Calculations on Nd14Cu2P6S7 [P63/mmc] with r²SCAN (remark: 4f moments left out) yield a total spin moment of 0.00 μB/formula unit.
Calculations on Sr$_3$PbI$_4$F$_4$ [P4mm, No. 99] with HSE06+D3 yield a total spin moment per formula unit of 0.00 μB.
With PBE+rVV10L, we obtain for Pt$_2$MgCoO$_4$ [P2/m, No. 10] a magnetic moment of 0.27 μB per formula unit.
Calculations on Cu$_2$SiTe$_3$ [Pnma, No. 62] with r2SCAN+rVV10 yield a net magnetisation of 0.00 μB per formula unit.
Calculations on Na$_2$Al$_2$O(BO$_3$)$_2$ [P-31c, No. 163] with r²SCAN yield a magnetic moment of 0.00 μB per formula unit.
With PBEsol, we obtain for Ca$_2$MgPd$_2$ [Immm, No. 71] a magnetic moment per formula unit of 0.00 μB.
With RPBE, we obtain for xifengite (Fe$_5$Si$_3$) (remark: other calculations of this phase find no net moment) a total spin moment of 8.25 μB/formula unit.
Calculations on V2Fe2Co3 [R3m] with PBEsol (remark: another spin order may be lower) yield a total spin moment per formula unit of 8.09 μB.
Calculations on Pd2Se3 [Pmmn] with vdW-DF3-opt2 yield a net moment per formula unit of 0.00 μB.
Calculations on BaBeGe [P6$_3$/mmc, No. 194] with r²SCAN yield a total spin moment of 0.00 μB per formula unit.
With r²SCAN, we obtain for MgNiGa [Cmcm, No. 63] a total magnetic moment of 0.00 μB/formula unit.
With LDA+U, we obtain for V$_2$O$_2$ClBr [Pmm2, No. 25] (remark: other calculations of this phase find no net moment) a magnetic moment of 4.00 μB per formula unit.
With r2SCAN+U, we obtain for CsCeMo$_2$O$_8$ [P-3m1, No. 164] a net moment per formula unit of 1.00 μB.
With r2SCAN+rVV10, we obtain for Cs$_3$AuGe$_4$ [Pmmn, No. 59] a total magnetic moment per formula unit of 0.00 μB.
With r²SCAN, we obtain for Na$_2$Pd(CN)$_4$ [P-1, No. 2] a magnetic moment per formula unit of 0.00 μB.
Calculations on SnO(SeO$_4$) [C2/c, No. 15] with r2SCAN+rVV10 yield a total spin moment of 0.00 μB/formula unit.